Computed values

| Crystal | Symmetry | Theory | Intraband plasma frequency [eV] | Fermi-surface rms average of vF [×10⁵ m/s] | ρ·λ [×10⁻¹⁶ Ω m²] | Smallest principal plasma frequency [eV] | Largest principal value of ωp [eV] | ρ0λ along the best axis [×10⁻¹⁶ Ω m²] |
|---|---|---|---|---|---|---|---|---|
| Zr3Ti2Co3 | Cmcm | r2SCAN | 2.56 | 2.14 | 17.2 | 1.49 | 3.58 | 9.41 |